Calculated properties

the scandium indium nitride ScInN$_{2}$ (space group P3m1) (+1.2% biaxial strain in the (0001) plane) was studied in PBEsol on HSE06 bands + spin-orbit coupling, where its directionally averaged electron mobility at 300 K equals 546.7 cm2/V·s, its average electron mobility μ$_{e}$ parallel to the strain plane at 300 K equals 678.2 cm2/V·s and its μ$_{e}$,⊥(300 K) along the strain-plane normal equals 283.8 cm2/V·s. Within r2SCAN, Hg$_{2}$SiTe$_{4}$ (space group I-4) is found to have an ε$_{elec}$ from r2SCAN of 11.38.